When monoclinic InTa(PO4)2 (C2/m) is calculated with r2SCAN (remark: has imaginary modes), the ion-clamped dielectric constant is 3.29, the optical index n is 1.81, the birefringence magnitude is 0.018, the below-bandgap Fresnel reflectance is 0.084, the electronic polarisability is 19.6 Å³ per formula unit and the ωLO,max is 1275 cm^-1.
We ran r2SCAN on monoclinic La2InAlO6 (P2_1/c) and found that its ion-clamped dielectric constant is 4.38, its ionic contribution to the dielectric constant is 18.9, its optical index n is 2.09, its birefringence magnitude is 0.034, its below-bandgap Fresnel reflectance is 0.125 and its electronic polarisability is 15.8 Å³ per formula unit.
When BaLa3Cr3TiO12 (Pmmm) is calculated with HSE06, the ion-clamped dielectric constant is 5.19, the optical index n is 2.28, the birefringence magnitude is 0.020, the below-bandgap Fresnel reflectance is 0.152 and the electronic polarisability is 33.2 Å³ per formula unit.
When orthorhombic CsEr2Cu3S5 (Cmcm) is calculated with r2SCAN (remark: has imaginary modes), the ion-clamped dielectric constant is 6.98, the optical index n is 2.64, the birefringence magnitude is 0.101, the below-bandgap Fresnel reflectance is 0.203, the electronic polarisability is 36.3 Å³ per formula unit and the ωLO,max is 345 cm^-1.
When monoclinic FeO (C2/c) is calculated with HSE06, the ion-clamped dielectric constant is 4.90, the optical index n is 2.21, the birefringence magnitude is 0.060, the below-bandgap Fresnel reflectance is 0.143 and the electronic polarisability is 2.78 Å³ per formula unit. When FeO (Fm-3m) is measured, the electronic permittivity is 11.13 (298 K, IR reflectivity). When FeO (wuestite, Fm-3m) is measured, the refractive index is 2.3 (at 589 nm).
When wurtzite InN (P63mc) is calculated with HSE06, the ion-clamped dielectric constant is 7.31, the optical index n is 2.70, the birefringence magnitude is 0.038, the below-bandgap Fresnel reflectance is 0.212 and the electronic polarisability is 5.05 Å³ per formula unit. Experiment gives InN (P63mc) an electronic permittivity of 8.4 (direction not distinguished) and a refractive index of 2.8 (wurtzite, at 400 nm).
When trigonal WMo2Te6 (P3m1) is calculated with HSE06, the ion-clamped dielectric constant is 13.6, the optical index n is 3.68, the birefringence magnitude is 1.555, the below-bandgap Fresnel reflectance is 0.328 and the electronic polarisability is 46.1 Å³ per formula unit.
When triclinic CaMn2(P2O7)2 (P1) is calculated with HSE06, the ion-clamped dielectric constant is 3.04, the optical index n is 1.74, the birefringence magnitude is 0.175, the below-bandgap Fresnel reflectance is 0.074 and the electronic polarisability is 24.6 Å³ per formula unit.
When monoclinic Ba2AsF7 (C2/c) is calculated with HSE06, the ion-clamped dielectric constant is 2.39, the optical index n is 1.55, the birefringence magnitude is 0.051, the below-bandgap Fresnel reflectance is 0.046 and the electronic polarisability is 12.7 Å³ per formula unit.
We ran HSE06 on triclinic Ba3P4O13 (P-1) and found that its ion-clamped dielectric constant is 2.60, its optical index n is 1.61, its birefringence magnitude is 0.022, its below-bandgap Fresnel reflectance is 0.055 and its electronic polarisability is 25.2 Å³ per formula unit.
When cubic double perovskite Ba2YBiO6 is calculated with r2SCAN (remark: has imaginary modes), the ion-clamped dielectric constant is 4.31, the optical index n is 2.08, the birefringence magnitude is 0.000, the below-bandgap Fresnel reflectance is 0.123, the electronic polarisability is 20.0 Å³ per formula unit and the ωLO,max is 676 cm^-1.
We ran HSE06 on orthorhombic perovskite BaPbO3 and found that its ion-clamped dielectric constant is 5.89, its optical index n is 2.43, its birefringence magnitude is 0.018, its below-bandgap Fresnel reflectance is 0.173 and its electronic polarisability is 11.7 Å³ per formula unit.
When orthorhombic RuC4O4 (Ibam) is calculated with HSE06, the ion-clamped dielectric constant is 3.47, the optical index n is 1.86, the birefringence magnitude is 0.383, the below-bandgap Fresnel reflectance is 0.091 and the electronic polarisability is 14.6 Å³ per formula unit.
We ran HSE06 on tetragonal Ag6TaNbS8 (P-4m2) and found that its ion-clamped dielectric constant is 4.39, its optical index n is 2.10, its birefringence magnitude is 0.000, its below-bandgap Fresnel reflectance is 0.125 and its electronic polarisability is 54.8 Å³ per formula unit.
When rhombohedral Sr2Mg(BO3)2 (R-3m) is calculated with r2SCAN (remark: has imaginary modes), the ion-clamped dielectric constant is 3.05, the optical index n is 1.75, the birefringence magnitude is 0.097, the below-bandgap Fresnel reflectance is 0.074, the electronic polarisability is 12.0 Å³ per formula unit and the ωLO,max is 1384 cm^-1.
We ran r2SCAN on cubic Li4(BH4)(NH2)3 (I2_13) and found that its ion-clamped dielectric constant is 2.54, its ionic contribution to the dielectric constant is 3.15, its optical index n is 1.59, its birefringence magnitude is 0.000, its below-bandgap Fresnel reflectance is 0.052 and its electronic polarisability is 11.6 Å³ per formula unit.
We ran HSE06 on orthorhombic Ba2CrS4 (Pnma) and found that its ion-clamped dielectric constant is 5.89, its optical index n is 2.43, its birefringence magnitude is 0.173, its below-bandgap Fresnel reflectance is 0.173 and its electronic polarisability is 27.0 Å³ per formula unit.
When 2H-AgFeO2 (P6_3/mmc) is calculated with HSE06, the ion-clamped dielectric constant is 6.12, the optical index n is 2.47, the birefringence magnitude is 0.132, the below-bandgap Fresnel reflectance is 0.180 and the electronic polarisability is 7.52 Å³ per formula unit.
When rhombohedral Sr2LaSbO6 (R-3) is calculated with r2SCAN, the ion-clamped dielectric constant is 3.76, the ionic contribution to the dielectric constant is 15.8, the optical index n is 1.94, the birefringence magnitude is 0.041, the below-bandgap Fresnel reflectance is 0.102 and the electronic polarisability is 17.4 Å³ per formula unit.
We ran r2SCANh on orthorhombic Ho3GaO6 (Cmc2_1) and found that its ion-clamped dielectric constant is 3.72, its min. optical phonon freq. (Γ point) is 77 cm^-1 and its highest optical phonon frequency for q → 0 including the nonanalytic term is 704 cm^-1.
We ran r2SCAN and PBEsol+U on orthorhombic AgCrSnS4 (Imma) and found that its ion-clamped dielectric constant is 10.2, its ionic contribution to the dielectric constant is 4.07, its optical index n is 3.19, its birefringence magnitude is 0.090, its below-bandgap Fresnel reflectance is 0.274 and its electronic polarisability is 25.9 Å³ per formula unit.
We ran HSEsol on chalcopyrite CuAlTe2 and found that its ion-clamped dielectric constant is 7.83, its min. optical phonon freq. (Γ point) is 59 cm^-1 and its highest optical phonon frequency for q → 0 including the nonanalytic term is 344 cm^-1.
When monoclinic CaAu2F12 (C2) is calculated with HSE06, the ion-clamped dielectric constant is 2.52, the optical index n is 1.59, the birefringence magnitude is 0.006, the below-bandgap Fresnel reflectance is 0.051 and the electronic polarisability is 16.8 Å³ per formula unit.
When rhombohedral ZnTa2O6 (R3) is calculated with r2SCANh, the ion-clamped dielectric constant is 4.65, the min. optical phonon freq. (Γ point) is 107 cm^-1 and the highest optical phonon frequency for q → 0 including the nonanalytic term is 970 cm^-1.